Pd6Cu2Ag (P-6m2)
functional: r2SCAN
imaginary part of the dielectric constant due to interband transitions at 0.5 eV: 53
imaginary part of the dielectric constant due to interband transitions at 0.75 eV: 37
imaginary part of the dielectric constant due to interband transitions at 1 eV: 30
imaginary part of the dielectric constant due to interband transitions at 1.25 eV: 24
imaginary part of the dielectric constant due to interband transitions at 1.5 eV: 21
imaginary part of the dielectric constant due to interband transitions at 2 eV: 16

ZrNbW6 (P4/mmm)
functional: r2SCAN
imaginary part of the dielectric constant due to interband transitions at 0.5 eV: 57
imaginary part of the dielectric constant due to interband transitions at 0.75 eV: 39
imaginary part of the dielectric constant due to interband transitions at 1 eV: 23
imaginary part of the dielectric constant due to interband transitions at 1.25 eV: 26
imaginary part of the dielectric constant due to interband transitions at 1.5 eV: 29
imaginary part of the dielectric constant due to interband transitions at 2 eV: 21

Sc2Ga8Al (P4/mmm)
functional: r2SCAN
imaginary part of the dielectric constant due to interband transitions at 3 eV: 15
imaginary part of the dielectric constant due to interband transitions at 5 eV: 7.3

Mg5AuGa2 (Pbam)
functional: r2SCAN
imaginary part of the dielectric constant due to interband transitions at 0.5 eV: 161
imaginary part of the dielectric constant due to interband transitions at 0.75 eV: 79
imaginary part of the dielectric constant due to interband transitions at 1 eV: 55
imaginary part of the dielectric constant due to interband transitions at 1.25 eV: 44
imaginary part of the dielectric constant due to interband transitions at 1.5 eV: 37
imaginary part of the dielectric constant due to interband transitions at 2 eV: 22

SrPd3Ge (Imma)
functional: r2SCAN
imaginary part of the dielectric constant due to interband transitions at 0.5 eV: 31
imaginary part of the dielectric constant due to interband transitions at 0.75 eV: 27
imaginary part of the dielectric constant due to interband transitions at 1 eV: 20
imaginary part of the dielectric constant due to interband transitions at 1.25 eV: 14
imaginary part of the dielectric constant due to interband transitions at 1.5 eV: 15
imaginary part of the dielectric constant due to interband transitions at 2 eV: 16

In2Ga4Al (Cmmm)
functional: r2SCAN
imaginary part of the dielectric constant due to interband transitions at 3 eV: 4.9
imaginary part of the dielectric constant due to interband transitions at 5 eV: 0.90

Mg2Ru2SnGe (P4mm)
functional: r2SCAN
imaginary part of the dielectric constant due to interband transitions at 0.5 eV: 13
imaginary part of the dielectric constant due to interband transitions at 0.75 eV: 12
imaginary part of the dielectric constant due to interband transitions at 1 eV: 17
imaginary part of the dielectric constant due to interband transitions at 1.25 eV: 32
imaginary part of the dielectric constant due to interband transitions at 1.5 eV: 30
imaginary part of the dielectric constant due to interband transitions at 2 eV: 18

NaV2Cl6 (C2/m)
functional: r²SCAN+U
imaginary part of the dielectric constant due to interband transitions at 0.5 eV: 0.41
imaginary part of the dielectric constant due to interband transitions at 0.75 eV: 0.45
imaginary part of the dielectric constant due to interband transitions at 1 eV: 0.33
imaginary part of the dielectric constant due to interband transitions at 1.25 eV: 0.05
imaginary part of the dielectric constant due to interband transitions at 1.5 eV: 0.00
imaginary part of the dielectric constant due to interband transitions at 2 eV: 0.00

ScAu2Ge (Cmcm)
functional: r2SCAN
imaginary part of the dielectric constant due to interband transitions at 0.5 eV: 29
imaginary part of the dielectric constant due to interband transitions at 0.75 eV: 16
imaginary part of the dielectric constant due to interband transitions at 1 eV: 19
imaginary part of the dielectric constant due to interband transitions at 1.25 eV: 26
imaginary part of the dielectric constant due to interband transitions at 1.5 eV: 24
imaginary part of the dielectric constant due to interband transitions at 2 eV: 27

Sc3Pd3Al2 (P63/mcm)
functional: r2SCAN
imaginary part of the dielectric constant due to interband transitions at 3 eV: 8.8
imaginary part of the dielectric constant due to interband transitions at 5 eV: 9.3

ScRhIrSi2 (I-4m2)
functional: r2SCAN
imaginary part of the dielectric constant due to interband transitions at 0.5 eV: 33
imaginary part of the dielectric constant due to interband transitions at 0.75 eV: 30
imaginary part of the dielectric constant due to interband transitions at 1 eV: 28
imaginary part of the dielectric constant due to interband transitions at 1.25 eV: 21
imaginary part of the dielectric constant due to interband transitions at 1.5 eV: 22
imaginary part of the dielectric constant due to interband transitions at 2 eV: 16

Ba2Pt4Ga3Sb (P-4m2)
functional: r2SCAN
imaginary part of the dielectric constant due to interband transitions at 3 eV: 7.5
imaginary part of the dielectric constant due to interband transitions at 5 eV: 6.5